{"compound": "FeRuAl2O6", "space_group": "#12", "method": "HSE06", "remark": "another spin order may be lower", "total magnetization per formula unit [μB]": 5.04}
{"compound": "Ba3As", "space_group": "#12", "method": "r²SCAN+rVV10", "total magnetization per formula unit [μB]": 1.0}
{"compound": "CdI2-type manganese diiodide", "method": "r²SCAN+D3", "remark": "D3 may have made this false; in its own antiferromagnetic order", "total magnetization per formula unit [μB]": 0.00}
{"compound": "BiGdS3", "space_group": "#8", "method": "LC-ωPBE", "remark": "another spin order may be lower", "total magnetization per formula unit [μB]": 7.0}